First-principles data

ordered NaI₀.₂Cl₀.₈ (I4/m, no. 87) / r²SCAN / volume of the conventional unit cell 490.8 Å³ / number of atoms in the cell 20
CsRb₃Cu₂Sn₂ (Pm, no. 6) / r²SCAN / unit cell volume 317.6 Å³ / number of atoms in the cell 8
Mg₄RhGa (I4/mcm, no. 140) / r²SCAN / unit-cell volume (Z = 4) 460.8 Å³
1T-Ta₂CS₂ / PBE / unit-cell volume (5 atoms) 89.55 Å³ / volume per atom 17.91 Å³
V₂Cu₅O₆ (P1, no. 1) / PBE+U / cell volume V (Z = 1) 143.1 Å³
Li₂InSb (Fm3̄m, no. 225) / r²SCAN+rVV10 / conventional cell volume 330.6 Å³ / number of atoms in the cell 16
Sr2Ca2I3Br5 (Cm) / LDA / cell volume V 836.0 Å³ / number of formula units Z 2
Mo4SiSe8 (F-43m) / r²SCAN+rVV10 / volume of the conventional unit cell (52 atoms) 1046 Å³ / volume per atom 20.12 Å³
LaNiAsN (P4/nmm, no. 129) / r²SCAN / cell volume V (8 atoms) 127.6 Å³
ilmenite-type LiNbO3 (R-3) / revTPSS / conventional cell volume (hexagonal axes, 30 atoms) 341.3 Å³
KHfPBr2 (P-6m2) / r²SCAN / conventional cell volume 154.5 Å³ / number of atoms in the cell 5 / volume per atom 30.89 Å³
delafossite AgInO₂ (R3̄m, no. 166) / PBE / unit cell volume (hexagonal axes, 12 atoms) 184.4 Å³ / volume per atom 15.36 Å³